Calculated properties

Formula  Space group  Functional  Atomic volume [Å^3/atom]
Pb$_{4}$Ni$_{3}$La$_{4}$  R3, No. 146  r2SCAN  26.5
MgAu2O4  I41/amd  r2SCAN  14.5
TiZr$_{2}$SiO$_{8}$  Imm2, No. 44  r2SCAN  10.9
La2Zn2In  P4/mbm  r2SCAN  25.6